Calculated properties

We ran CHGNet 0.3.0 (machine-learned potential) on scandium orthotantalate (ScTaO4) (Cmc21, orthorhombic) and found that its conventional cell volume is 312.9 Å³ and its number of atoms in the cell is 24.
When SbGaNAs (Pmm2, orthorhombic) is calculated with DFT (PBEsol), the conventional cell volume is 76.34 Å³ and the number of atoms in the cell is 4.
When LaCd2SbO6 (R3, rhombohedral) is calculated with HSE06 hybrid DFT, the conventional cell volume (hexagonal axes) is 421.5 Å³ and the number of formula units Z is 3.
We ran PBE+D3(BJ) on InGa5Al2Se8 (P3m1, trigonal) and found that its conventional cell volume is 400.8 Å³ and its number of formula units Z is 1.
When AlMo4N5 (I4/mmm, tetragonal) is calculated with r2SCAN meta-GGA, the conventional cell volume (Z = 2) is 194.2 Å³ and the volume per atom is 9.710 Å³.
When lutetium orthotantalate (LuTaO4) (P2/c, monoclinic) is calculated with PET-MAD-S 1.6 (machine-learned potential), the conventional cell volume is 141.7 Å³ and the number of formula units Z is 2.
We ran r²SCANh on MgHgO2 (R-3m, rhombohedral) and found that its conventional cell volume (hexagonal axes) is 158.9 Å³ and its number of atoms in the cell is 12.
When GeTiO4 (Cmmm, orthorhombic) is calculated with DFT (PBEsol), the conventional cell volume is 119.1 Å³ and the number of atoms in the cell is 12.
When thallium bismuth diselenide (TlBiSe2) (R3m, rhombohedral) is calculated with PET-OMat-S (machine-learned potential), the conventional cell volume (hexagonal axes, 12 atoms) is 373.3 Å³.
When CrPb2 (P6222, hexagonal) is calculated with HSE06 hybrid DFT (remark: not the ground state), the conventional cell volume (9 atoms) is 236.9 Å³.
When AuCoS2 (R-3m, rhombohedral) is calculated with PET-OMat-S+D3(BJ) (machine-learned potential), the conventional cell volume (hexagonal axes) is 196.7 Å³, the number of atoms in the cell is 12 and the volume per atom is 16.39 Å³.
When PrFe4P12 (Im-3, cubic) is calculated with r2SCAN meta-GGA, the conventional cell volume (Z = 2) is 474.3 Å³.
When Au4CuSn4 (I-42m, tetragonal) is calculated with MACE-MPA-0 (machine-learned potential), the conventional cell volume (18 atoms) is 411.2 Å³.
We ran DFT-LDA on Ba2OPo (P4/nmm, tetragonal) and found that its conventional cell volume (8 atoms) is 246.8 Å³.
We ran DFT (PBE) on Ge5Si3 (P3m1, trigonal) and found that its conventional cell volume (8 atoms) is 178.9 Å³.
When Ta4GeSi7 (Pmm2, orthorhombic) is calculated with SevenNet-l3i5 (machine-learned potential), the conventional cell volume is 176.5 Å³ and the number of formula units Z is 1.
We ran DFT-LDA on gallium monosulfide (GaS) (R-3m, rhombohedral) and found that its conventional cell volume (hexagonal axes, Z = 6) is 250.5 Å³.
When Ta3Al2 (P4/mbm, tetragonal) is calculated with DFT (PBEsol), the conventional cell volume (Z = 2) is 165.5 Å³.
When C18H18Cl2N2 (P21/c, monoclinic) is calculated with r²SCAN+rVV10, the conventional cell volume (80 atoms) is 782.4 Å³.
When Ni3Pb2As2 (P-3m1) is calculated with r2SCAN meta-GGA, the conventional cell volume is 128.4 Å³ and the number of formula units Z is 1.
We ran DFT-LDA on ScNi4P2 (P42/mnm, tetragonal) and found that its conventional cell volume (Z = 2) is 161.3 Å³.
When BaGa2GeS6 (P1) is calculated with r2SCAN meta-GGA, the conventional cell volume (Z = 1) is 236.8 Å³.
When InGa2PAs2 (Imm2, orthorhombic) is calculated with PET-OMat-S (machine-learned potential), the conventional cell volume (12 atoms) is 295.2 Å³ and the volume per atom is 24.60 Å³.
We ran r2SCAN meta-GGA on WRh3 (P63/mmc) and found that its conventional cell volume (8 atoms) is 112.8 Å³.
We ran DFT (PBEsol) on TiMoN (Imma, orthorhombic) and found that its conventional cell volume (Z = 4) is 141.2 Å³.
When Ba2MoO4 (Immm) is calculated with r²SCAN+U, the conventional cell volume (Z = 2) is 221.5 Å³.
We ran SevenNet-l3i5 (machine-learned potential) on lithium trichlorostannate (LiSnCl3) (Pm, monoclinic) and found that its conventional cell volume (5 atoms) is 154.1 Å³.
When Zr2Mn3Ga (P63/mmc) is calculated with r2SCAN meta-GGA, the conventional cell volume (12 atoms) is 204.0 Å³.
We ran r2SCAN meta-GGA on AuAlBr4 (P-42c) and found that its conventional cell volume (Z = 2) is 396.1 Å³.
We ran PET-OMat-S (machine-learned potential) on TiRh2Ge2 (I4/mmm, tetragonal) and found that its conventional cell volume (Z = 2) is 162.9 Å³ and its volume per atom is 16.29 Å³.
When OsW7Sb16O48 (P1) is calculated with r²SCANh, the conventional cell volume (72 atoms) is 1017 Å³.
When Cs2B3C13 (Cmmm, orthorhombic) is calculated with r2SCAN meta-GGA, the conventional cell volume is 1096 Å³ and the number of formula units Z is 4.